Computed values

| Compound | Symmetry | Case | Theory | Remark | Result |
|---|---|---|---|---|---|
| tantalum trisulfide | P2_1/m | - | r²SCAN+rVV10 | - | orbital-resolved DOS at EF for Ta 5d (eV⁻¹ per Ta atom) 0.41; orbital-resolved DOS at EF for S 3p (eV⁻¹ per S atom) 0.14 |
| ScFeGeH | P4/nmm | - | hybrid DFT (HSE06) | - | computed electronic band gap 0.00 eV |
| Li5CuO4 | C2/m | ε_biax = -0.5% in the (100) plane | sX-LDA | - | computed smallest direct gap 3.367 eV |
| ordered Cd0.4Zn0.6S0.6Se0.4 | Imm2 | ε_biax = +1% in the (010) plane | r²SCAN+D3(BJ)-ATM | - | E_strained − E_unstrained 1.640 meV per atom; average in-plane normal stress (+ tensile, − compressive) 1.151 GPa |
| V5WRu4 | P4/mmm | - | DFT-LDA | doubtful: it includes the strain energy of another functional's geometry | formation enthalpy -0.18 eV per atom |
| foordite (tin niobate) | - | - | DFT (r2SCAN) | - | r2SCAN electronic dielectric constant 6.22 |
| AgAu5 | Cm | - | DFT (r2SCAN) | - | formation enthalpy -0.03 eV per atom |
| TiTa3Nb2C3 | P3m1 | - | DFT (r2SCAN) | - | average volume per atom 13.8 Å³ per atom |
| LaRhPdGe2 | P4/nmm | - | DFT (r2SCAN) | metallic, and in good metals electrons carry most of the heat | B/G 4.01; longitudinal sound velocity 4.47 km s⁻¹; sound velocity vT (shear mode) 1.93 km s⁻¹; mean acoustic wave velocity 2.18 km s⁻¹; T_Debye 243 K; lower limit of lattice thermal conductivity 0.65 W/m·K |
| hexagonal lanthana | - | Y_{La}–N_{O} center | hybrid DFT (HSE06) | the host may rearrange around N_O–Y_La(+2) | metastable (1+/2+) level relative to the valence band maximum 2.14 eV; metastable (1+/2+) level's depth below the conduction band minimum 3.16 eV |
| RbLi2Bi | Pmmn | - | PBEsol+SOC | - | bulk elastic modulus 15 GPa |
| Cs2BaCd2Se4 | C2/m | - | DFT (PBEsol) | - | static k value 10.7 |
| CrB2O4 | C2/c | - | r²SCAN+U shifted to the HSE06 gap | - | n at 589 nm along the indicatrix axis 41° from the crystallographic c axis 1.77; refractive index for 589 nm light polarised parallel to the b-axis 1.79; refractive index for 589 nm light polarised at an angle of 25° to the a-axis 1.83 |
| Li3BaSrNbN4 | Cc | - | MPB, on r²SCAN with the gap of HSE06 | - | minimum pitch between two waveguides at 450 nm 524 nm |
| ZrAl8C7 | R-3m | calculated at 300 K | DFT (r2SCAN) | - | 100 × F_cubic/F_harmonic at classical thermal displacements 13; percent 4-phonon contribution to τ⁻¹ of heat-carrying phonons 4; percentage contribution of tunneling to thermal conductivity 2 |
| Ca2MgWO6 | C2/m | - | r²SCAN with spin–orbit coupling | - | spin splitting ΔEVB 0.00 meV; coefficient α of the SOC-induced valence-band spin splitting 0.00 eV Å; energy separation of the spin-split conduction bands 0.00 meV; spin-splitting parameter α of the conduction band 0.00 eV Å |
| orthorhombic silicon diselenide | - | - | r²SCAN+rVV10 | - | pressure coefficient dω/dp of the highest optical phonon 1.7 cm-1/GPa; Gruneisen parameter of the highest phonon mode 0.04; lowest mode gamma of vibrations at 50 cm-1 or higher -0.2; bulk modulus B 12 GPa |
| Ta3Nb3Pt2 | R32 | - | DFT (r2SCAN) | - | DOS at the Fermi level (SOC included) 0.98 per eV per atom; spin-orbit-corrected cohesive energy E_coh 6.96 eV per atom |
| Mg2Ga2SeS4 | P-3m1 | Li on Mg's site, in the growth that favours it most | r²SCAN+rVV10 with HSE06 band edges | - | defect formation energy at the valence band maximum (q = 0) 1.02 eV; defect formation energy at the valence band maximum (q = -1) 1.18 eV |
| CrV2O6 | Pc | - | r²SCAN+U | - | bulk elastic modulus 173 GPa |
| LaY2Pt | Pnma | - | DFT (r2SCAN) | - | magnetic moment at the La site 0.08 μ_B; magnetic moment at the Y site 0.08 μ_B |
| Ra2MnAs2 | Ibam | - | r²SCAN+rVV10 | - | energy above hull (E_hull) 0.0 meV per atom; cohesive energy (E_coh) 3.66 eV per atom; crystallographic density Dx 6.70 g/cc; energy of formation including the spin-orbit interaction -1.073 eV per atom |
| Mo4S5Se2Te | Pm | - | DFT-LDA | doubtful | average electron effective mass 0.63 m_0 |
| Mg2Cu3Si | R-3m | - | hybrid DFT (HSE06) | - | average volume per atom 14.3 Å³ per atom |